First-principles data

Within r2SCAN+rVV10 with HSE06 band edges, a hexagonal CdSe (10-10)/trigonal BaMg2As2 (10-11) heterostructure is found to have a hole barrier from CdSe into BaMg2As2 of -0.62 eV and an electron barrier from BaMg2As2 into CdSe of -0.74 eV. monolayer SnO on Rh(100) was studied in r2SCAN+rVV10 (remark: the sheet didn't stay whole), where its work of adhesion W_adh for rigid separation equals 2.67 J m-2, its interfacial spacing equals 2.06 angstrom, its contact work function equals 5.20 eV and its vacuum level shift on adding the 2D layer equals -0.652 eV. orthorhombic BaCu2HfS4 (I222) was studied in r2SCAN meta-GGA, where its phonon frequency ω of the mode with the highest Raman intensity equals 359 1/cm, its percent area of the most intense Raman band equals 46, its Raman efficiency of the strongest peak equals 1500 ×10⁻⁹ per cm per sr, its total Raman scattering efficiency equals 3200 ×10⁻⁹ per cm per sr and its average high-frequency dielectric constant ε∞ equals 5.89. Within r2SCAN meta-GGA, Ca8LaPd6 (R-3) is found to have a NN La–Pd separation of 2.94 angstrom and a NN Ca–Pd separation of 2.99 angstrom. BaCa2F6 (Immm) was studied in DFT (PBEsol), where its enthalpy of formation equals -3.89 eV per atom. Within r2SCAN meta-GGA, Mn3RuPt12 (P4/mmm) is found to have a bare plasma frequency ωpl of 5.20 eV, a root-mean-square Fermi velocity of 4.67 ×10⁵ m/s, an electrical resistivity times electron MFP of 9.88 ×10⁻¹⁶ Ω m², a plasma frequency along the direction where it is lowest of 4.59 eV, a plasma frequency along the direction where it is highest of 5.48 eV and a resistivity × MFP along the best axis of 8.83 ×10⁻¹⁶ Ω m². Within DD-r2SCANH, MgCdSSe (Pm) is found to have a calculated widest gap in the density of states around EF of 3.199 eV and a calculated energy of the lowest unoccupied state relative to the highest occupied state of 3.199 eV. tetragonal ScRh2Zn (P4/mmm) was studied in r2SCAN meta-GGA, where its interband ε2 averaged over 800–2500 nm equals 23. monoclinic CsMnP4O12 (P21) was studied in r2SCAN+U, where its average spin moment ms per Mn site including the moments it induces equals 4 Bohr magnetons. Within r2SCAN meta-GGA, monoclinic Mg3Zn2In2 (C2/m) is found to have a bare plasma frequency ωpl of 7.39 eV, a root-mean-square Fermi velocity of 12.0 ×10⁵ m/s, an electrical resistivity times electron MFP of 11.3 ×10⁻¹⁶ Ω m², a plasma frequency along the direction where it is lowest of 6.65 eV, a plasma frequency along the direction where it is highest of 7.75 eV and a resistivity × MFP along the best axis of 10.5 ×10⁻¹⁶ Ω m². Within r2SCAN meta-GGA, the (10-1) monoclinic Sc2WC2 surface (C2/c) is found to have a surface energy of 1.82 J m-2. Within r2SCAN+rVV10, trigonal Co7Ag5Cu2 (P3m1) is found to have a density of states within about 0.4 eV of the Fermi energy of 0.611 states/eV per atom, a near-EF spin polarization of -55.78 % and a maximum site-projected spin moment of 1.996 Bohr magnetons. cubic Mg3Ca (Fm-3m) was studied in r2SCAN meta-GGA, where its volumetric mass density equals 1.805 g/cm³, its ⟨dNN⟩ equals 3.232 angstrom, its unit-cell edge length a equals 7.463 angstrom and its average distance from the Ca site to its 8 nearest neighbors equals 3.232 angstrom. Within r2SCAN+rVV10, BaCa2Ir (Cmcm) is found to have a bare plasma frequency ωpl of 2.71 eV, a root-mean-square Fermi velocity of 3.95 ×10⁵ m/s, an electrical resistivity times electron MFP of 27.3 ×10⁻¹⁶ Ω m², a plasma frequency along the direction where it is lowest of 2.52 eV, a plasma frequency along the direction where it is highest of 2.82 eV and a resistivity × MFP along the best axis of 25.5 ×10⁻¹⁶ Ω m². Within r2SCAN meta-GGA, monoclinic ordered W0.75Mo0.25 (Cm) is found to have an average partial charge on tungsten by Bader partitioning of -0.05 e and an average partial charge on molybdenum by Bader partitioning of 0.14 e. Zr2SnP (R3m) was studied in r2SCAN meta-GGA, where its occupation n_3p per P atom equals 3.6 and its occupied P 3p band centre relative to EF equals -4.27 eV.